At the AMSET without the carriers' screening of phonons (r2SCAN's bands fitted to HSE06's, with spin-orbit coupling) level, Bi₂Mg₃ in I4̄2d, #122 (temperature: 900, bands: hse06, carriers: holes, doping: 19) shows a Seebeck coefficient with 10¹⁹ holes per cm³ at 900 K by AMSET of 346 μV/K, a peak power factor with holes at 900 K by AMSET of 19.7 μW/(cm K²), a peak power factor with holes at 900 K by AMSET along the best axis of 20.6 μW/(cm K²), a ratio of the best axis's peak power factor with holes at 900 K by AMSET to the worst axis's at that doping of 1.1 and a peak figure of merit with holes at 900 K for an assumed lattice of 0.96.
According to r2SCAN meta-GGA, BiAg₅F₈ in I4̄, #82 has a field gradient Vzz (Bi) of 0.62 ×10²¹ V/m², a field gradient's asymmetry (Bi) of 0.00, a quadrupole coupling size (Bi) of 6.35 MHz and a highest NQR line (Bi) of 1.06 MHz.
At the DFT (PBEsol) level, a (100)-oriented surface of InNiCoSb in P2₁, #4 (d_slab = 19.4 Å) shows a theoretical band gap of 0.00 eV.
According to r2SCAN+U, FeW₃P₆O₂₄ in P1, #1 has an elastic constant (C44) of 56.4 GPa, an elastic constant (C55) of 51.4 GPa, an elastic constant (C66) of 49.2 GPa, an elastic constant (C14) of -14.7 GPa, an elastic constant (C15) of 10.3 GPa and an elastic constant (C16) of -1.8 GPa.
At the r2SCAN meta-GGA level, Hf3ZnN in Cmcm shows a mean Bader basin volume (Hf) of 15.9 Å³, a mean Bader basin volume (Zn) of 21.8 Å³ and a mean Bader basin volume (N) of 11.9 Å³.
At the r2SCAN meta-GGA level, Ca2CuGa2 in C2/m shows a field gradient Vzz (Cu) of 2.74 ×10²¹ V/m², a field gradient's asymmetry (Cu) of 0.51, a quadrupole coupling size (Cu) of 14.6 MHz and a highest NQR line (Cu) of 7.59 MHz.
According to r2SCAN+rVV10 with HSE06 band edges, a tantalum disilicide (0001)/hafnium disulfide (0001) Schottky contact (remark: this method failed a lab check: a barrier's change between two metals on one substrate) has an electron barrier of 0.24 eV and a hole barrier of 1.61 eV.
At the r2SCAN+rVV10 level, CeTl₃Sb₂S₆ in C2/m, #12 shows a nearest neighbours (Sb–S) of 2.74 Å, a nearest neighbours (Ce–S) of 2.84 Å and a nearest neighbours (Tl–S) of 3.16 Å.
At the HSE06 hybrid DFT level, Rb3U2PuS6 in C2/m shows a theoretical least direct gap of 0.59 eV.
According to r2SCAN+rVV10, the (10-14) surface of NiPtS2Cl2 in P-3m1 has a surface energy of 0.69 J/m².
At the r2SCAN meta-GGA level, ScMg2Ga6 in P6/mmm shows an interband ε2 (0.5 eV) of 91, an interband ε2 (0.75 eV) of 60, an interband ε2 (1 eV) of 39, an interband ε2 (1.25 eV) of 53, an interband ε2 (1.5 eV) of 41 and an interband ε2 (2 eV) of 33.
According to r2SCAN meta-GGA, IrInCaO₆ in P3̄1c, #163 has an electrons per atom (filled shells, In 5s) of 0.5, a band centre from the Fermi level (filled shells, In 5s) of -4.87 eV, an electrons per atom (filled shells, In 5p) of 0.6, a band centre from the Fermi level (filled shells, In 5p) of -3.78 eV, an electrons per atom (filled shells, Ir 5d) of 5.8 and a band centre from the Fermi level (filled shells, Ir 5d) of -5.57 eV.